[DFT-PBEsol] Li₃H₃N₂ (space group Pm, monoclinic), neutral V_H (site 1 of 2), calculated in a cell of 32 atoms: mean outward shift of the defect site's first shell of neighbours = 0.025 Å, largest shift of a host atom = 0.184 Å
[DFT-r2SCAN] La₂Pt₄AlGe₃ (space group P4̄m2, tetragonal), neutral V_Pt (site 2 of 3), calculated in a cell of 30 atoms (remark: doubtful: the cell may not be fully relaxed): mean outward shift of the defect site's first shell of neighbours = -0.057 Å, largest shift of a host atom = 0.072 Å
[DFT-r2SCAN] Pt₂Pd₅Al (space group Pbam, orthorhombic), neutral V_Pd (site 3 of 3), calculated in a cell of 32 atoms: mean outward shift of the defect site's first shell of neighbours = -0.048 Å, largest shift of a host atom = 0.144 Å
[DFT-r2SCAN] YNb₂Pd₉ (space group I4/mmm, tetragonal), neutral V_Pd (site 4 of 4), calculated in a cell of 24 atoms: mean outward shift of the defect site's first shell of neighbours = -0.038 Å, largest shift of a host atom = 0.135 Å
[DFT-r2SCAN] ScCoTiSi₂ (space group C2/m, monoclinic), neutral Sc_Ti, calculated in a cell of 30 atoms: mean outward shift of the defect site's first shell of neighbours = 0.026 Å, largest shift of a host atom = 0.087 Å
[DFT-r2SCAN] InGa6AlP8 (space group P1), neutral Ga vacancy (site 4 of 6), 32-atom cell: mean outward shift of the defect site's first shell of neighbours = 0.077 Å, largest shift of a host atom = 0.602 Å
[DFT-r2SCAN] Fe₂CoPt (space group I4̄m2, tetragonal), neutral Co_Pt, calculated in a cell of 36 atoms: mean outward shift of the defect site's first shell of neighbours = -0.052 Å, largest shift of a host atom = 0.129 Å
[DFT-r2SCAN] InAl₄P₄Sb (space group R3m, rhombohedral), neutral P_In, calculated in a cell of 40 atoms: mean outward shift of the defect site's first shell of neighbours = -0.087 Å, largest shift of a host atom = 0.138 Å
[DFT-r2SCAN] TiMo₂SiC₄ (space group P3m1, trigonal), neutral V_C (next to 1 Mo and 3 Ti), calculated in a cell of 32 atoms (remark: doubtful: the cell, or its vacuum, may be too small for this result): mean outward shift of the defect site's first shell of neighbours = 0.011 Å, largest shift of a host atom = 0.589 Å
[DFT-r2SCAN] ScCr₂Pd₉ (space group P4/mmm, tetragonal), neutral Pd_Sc, calculated in a cell of 48 atoms (remark: not the ground state): mean outward shift of the defect site's first shell of neighbours = -0.009 Å, largest shift of a host atom = 0.033 Å
[DFT-r2SCAN] CaNi₃O₄ (space group Pm3̄n, cubic), neutral V_O, calculated in a cell of 32 atoms: mean outward shift of the defect site's first shell of neighbours = -0.013 Å, largest shift of a host atom = 0.047 Å
[DFT-r2SCAN] Co₇Al (space group Fm3̄m, cubic), neutral V_Al, calculated in a cell of 32 atoms: mean outward shift of the defect site's first shell of neighbours = -0.072 Å, largest shift of a host atom = 0.072 Å
[DFT-r2SCAN] WTiO₄ (space group P2₁, monoclinic), neutral Ti_W, calculated in a cell of 24 atoms: mean outward shift of the defect site's first shell of neighbours = -0.001 Å, largest shift of a host atom = 0.116 Å
[DFT-r2SCAN] Ti3ZnCN (space group P-3m1), neutral N vacancy, 48-atom cell: mean outward shift of the defect site's first shell of neighbours = 0.056 Å, largest shift of a host atom = 0.059 Å
[DFT-r2SCAN] TaMo₃CN₃ (space group P3m1, trigonal), neutral V_N (site 1 of 3), calculated in a cell of 32 atoms: mean outward shift of the defect site's first shell of neighbours = -0.027 Å, largest shift of a host atom = 0.070 Å
[DFT-r2SCAN] La₂Pt₄Ga₃Al (space group P4̄m2, tetragonal), neutral V_Pt (site 2 of 3), calculated in a cell of 30 atoms: mean outward shift of the defect site's first shell of neighbours = -0.184 Å, largest shift of a host atom = 0.230 Å
[DFT-r2SCAN] Zn2SeTe (space group R3m), neutral Te vacancy (site 1 of 4), 48-atom cell: mean outward shift of the defect site's first shell of neighbours = -0.332 Å, largest shift of a host atom = 1.343 Å
[DFT-r2SCAN] SrAg₂Te₂ (space group I4/mmm, tetragonal), neutral Ag_Sr, calculated in a cell of 25 atoms: mean outward shift of the defect site's first shell of neighbours = -0.026 Å, largest shift of a host atom = 0.137 Å
[r2SCAN+rVV10] Sn₂ZnO₃ (space group Pmmn, orthorhombic), neutral V_O (next to 3 Sn and 1 Zn), calculated in a cell of 24 atoms: mean outward shift of the defect site's first shell of neighbours = 0.146 Å, largest shift of a host atom = 0.602 Å
[r2SCAN+D3(BJ)] Hf3SSeTe4 (space group P3m1), neutral Hf vacancy (next to 3 S), 36-atom cell (remark: doubtful: the cell, or its vacuum, may be too small for this result): mean outward shift of the defect site's first shell of neighbours = 0.040 Å, largest shift of a host atom = 0.442 Å